First-principles data

formula; space group; system; functional; result
rhombohedral ZnSc8Ti9N18; No. 160; -; DFT (r2SCAN); "minimum principal-axis plasma energy ħω_p,min 1.27 eV; ratio of the second-largest to the largest principal plasma energy 1; flat-surface absorptance averaged over the solar spectrum 50 %; visible light transmittance of a film 10 nm thick 68 %; quasi-static Q_LSPR (−ε1/ε2) at 633 nm 0.00; reflectance at 633 nm 16 %"
rhombohedral Ga7N6; No. 160; -; DFT (r2SCAN); "minimum principal-axis plasma energy ħω_p,min 0.00 eV; ratio of the second-largest to the largest principal plasma energy 1; flat-surface absorptance averaged over the solar spectrum 67 %; visible light transmittance of a film 200 nm thick 6 %; quasi-static Q_LSPR (−ε1/ε2) at 555 nm 0.00; reflectance at 555 nm 19 %"
monoclinic NaCuMn4Te6; No. 8; wavelength: 633, thickness: 10; DFT (r2SCAN); "minimum principal-axis plasma energy ħω_p,min 1.38 eV; ratio of the second-largest to the largest principal plasma energy 0.95; reflectance at 633 nm 14 %; quasi-static Q_LSPR (−ε1/ε2) at 633 nm 0.00; perceptual lightness L* 50; a* (CIE 1976 L*a*b*) -5"